{"compound": "CsNaK2I4", "space_group": "P2/m", "method": "r²SCAN", "minimum optical phonon frequency ω_min at the Γ point (imaginary modes negative) [cm^-1]": 24.16}
{"compound": "Ta2Co3Cu", "space_group": "R-3m", "system": "+6.75% shear strain between [0001] and [1-100]", "method": "EAM (force field)", "minimum optical phonon frequency ω_min at the Γ point (imaginary modes negative) [cm^-1]": 33.25}
{"compound": "Ac2CuRuO6", "space_group": "I4/m", "method": "HSE06", "calculated Eg (direct) [eV]": 1.51}
{"compound": "InAl3P3Sb", "space_group": "Pmm2", "system": "(001) biaxial strain, ε = +3%", "method": "r²SCAN", "minimum optical phonon frequency ω_min at the Γ point (imaginary modes negative) [cm^-1]": 69.44}